r²SCAN predicts that Zr7N8 (P-1) has a σ_abs/V for a small spherical nanoparticle in water at λ = 400–700 nm of 33 μm²/μm³ and a σ_abs/V for a small spherical nanoparticle in water at λ = 700–1350 nm of 6.9 μm²/μm³.
r²SCAN predicts that Zr6C2O3N (C2/m) has a σ_abs/V for a small spherical nanoparticle in water at λ = 400–700 nm of 38 μm²/μm³ and a σ_abs/V for a small spherical nanoparticle in water at λ = 700–1350 nm of 2.7 μm²/μm³.
r²SCAN predicts that RuScSb2 (P4/nmm) has a σ_abs/V for a small spherical nanoparticle in water at λ = 400–700 nm of 16 μm²/μm³ and a σ_abs/V for a small spherical nanoparticle in water at λ = 700–1350 nm of 5.8 μm²/μm³.
r²SCAN gives Pd7GeSb2 (I4/mmm) a σ_abs/V for a small spherical nanoparticle in water at λ = 400–700 nm of 19 μm²/μm³ and a σ_abs/V for a small spherical nanoparticle in water at λ = 700–1350 nm of 4.2 μm²/μm³.
r²SCAN predicts that AmCuOSe (P4/nmm) has a σ_abs/V for a small spherical nanoparticle in water at λ = 400–700 nm of 3.8 μm²/μm³ and a σ_abs/V for a small spherical nanoparticle in water at λ = 700–1350 nm of 4.9 μm²/μm³.
r²SCAN predicts that InZn2Pd5 (Pbam) has a σ_abs/V for a small spherical nanoparticle in water at λ = 400–700 nm of 20 μm²/μm³ and a σ_abs/V for a small spherical nanoparticle in water at λ = 700–1350 nm of 3.4 μm²/μm³.
r²SCAN gives TbPdZn (P-62m) a σ_abs/V for a small spherical nanoparticle in water at λ = 400–700 nm of 22 μm²/μm³ and a σ_abs/V for a small spherical nanoparticle in water at λ = 700–1350 nm of 5.4 μm²/μm³.
r²SCAN predicts that GaZnCuSr (R3m) has a σ_abs/V for a small spherical nanoparticle in water at λ = 400–700 nm of 27 μm²/μm³ and a σ_abs/V for a small spherical nanoparticle in water at λ = 700–1350 nm of 6.8 μm²/μm³.
r²SCAN predicts that Pd3Sn2S2 (I213) has a σ_abs/V for a small spherical nanoparticle in water at λ = 400–700 nm of 18 μm²/μm³ and a σ_abs/V for a small spherical nanoparticle in water at λ = 700–1350 nm of 7.3 μm²/μm³.
r²SCAN gives Ag8Y3 (C2/m) a σ_abs/V for a small spherical nanoparticle in water at λ = 400–700 nm of 26 μm²/μm³ and a σ_abs/V for a small spherical nanoparticle in water at λ = 700–1350 nm of 6.1 μm²/μm³.
r²SCAN predicts that Bi2CaF11 (Ibam) has a σ_abs/V for a small spherical nanoparticle in water at λ = 400–700 nm of 3.1 μm²/μm³ and a σ_abs/V for a small spherical nanoparticle in water at λ = 700–1350 nm of 11 μm²/μm³.
r²SCAN gives YMg7Cu5 (Imm2) a σ_abs/V for a small spherical nanoparticle in water at λ = 400–700 nm of 21 μm²/μm³ and a σ_abs/V for a small spherical nanoparticle in water at λ = 700–1350 nm of 2.6 μm²/μm³.
r²SCAN gives VFeCo2 (P4/mmm) a σ_abs/V for a small spherical nanoparticle in water at λ = 400–700 nm of 8.5 μm²/μm³ and a σ_abs/V for a small spherical nanoparticle in water at λ = 700–1350 nm of 2.7 μm²/μm³.
r²SCAN gives ZnRh2Y (P4/mmm) a σ_abs/V for a small spherical nanoparticle in water at λ = 400–700 nm of 13 μm²/μm³ and a σ_abs/V for a small spherical nanoparticle in water at λ = 700–1350 nm of 5.2 μm²/μm³.
r²SCAN predicts that Mg2Y6ON (Fm-3m) has a σ_abs/V for a small spherical nanoparticle in water at λ = 400–700 nm of 18 μm²/μm³ and a σ_abs/V for a small spherical nanoparticle in water at λ = 700–1350 nm of 6.9 μm²/μm³.
r²SCAN+rVV10 predicts that Sn2Sr6NSe (Fm-3m) has a σ_abs/V for a small spherical nanoparticle in water at λ = 400–700 nm of 9.1 μm²/μm³ and a σ_abs/V for a small spherical nanoparticle in water at λ = 700–1350 nm of 3.9 μm²/μm³.
r²SCAN+rVV10 predicts that SnGaCsTe3 (Cmcm) has a σ_abs/V for a small spherical nanoparticle in water at λ = 400–700 nm of 6.9 μm²/μm³ and a σ_abs/V for a small spherical nanoparticle in water at λ = 700–1350 nm of 2.6 μm²/μm³.
r²SCAN gives AlGaAu2Ba (P4/nmm) a σ_abs/V for a small spherical nanoparticle in water at λ = 400–700 nm of 25 μm²/μm³ and a σ_abs/V for a small spherical nanoparticle in water at λ = 700–1350 nm of 4.0 μm²/μm³.
r²SCAN gives Ti2HfC (R-3m) a σ_abs/V for a small spherical nanoparticle in water at λ = 400–700 nm of 13 μm²/μm³ and a σ_abs/V for a small spherical nanoparticle in water at λ = 700–1350 nm of 8.6 μm²/μm³.
r²SCAN gives CuNi3Ge (Cmcm) a σ_abs/V for a small spherical nanoparticle in water at λ = 400–700 nm of 20 μm²/μm³ and a σ_abs/V for a small spherical nanoparticle in water at λ = 700–1350 nm of 5.6 μm²/μm³.
r²SCAN predicts that ZnNi4Fe3 (Pmmm) has a σ_abs/V for a small spherical nanoparticle in water at λ = 400–700 nm of 14 μm²/μm³ and a σ_abs/V for a small spherical nanoparticle in water at λ = 700–1350 nm of 4.7 μm²/μm³.
r²SCAN gives Y3ScAs4 (Cmmm) a σ_abs/V for a small spherical nanoparticle in water at λ = 400–700 nm of 12 μm²/μm³ and a σ_abs/V for a small spherical nanoparticle in water at λ = 700–1350 nm of 3.7 μm²/μm³.
r²SCAN predicts that AlCuAu2 (Cm) has a σ_abs/V for a small spherical nanoparticle in water at λ = 400–700 nm of 20 μm²/μm³ and a σ_abs/V for a small spherical nanoparticle in water at λ = 700–1350 nm of 3.5 μm²/μm³.
r²SCAN predicts that AuCu6Rh (P4/mmm) has a σ_abs/V for a small spherical nanoparticle in water at λ = 400–700 nm of 18 μm²/μm³ and a σ_abs/V for a small spherical nanoparticle in water at λ = 700–1350 nm of 4.0 μm²/μm³.